DFT results

| compound | space group | method | remark | excess enthalpy over a mechanical mixture of C2 TiNiAl6 and C2 TaNiAl6 [meV atom⁻¹] |
|---|---|---|---|---|
| Ta2TiNi3Al18 | C2 | SevenNet-l3i5 (machine-learned potential) | doubtful: it relaxed to a cell whose proportions differ from the given one's by over 8% | -0.268 |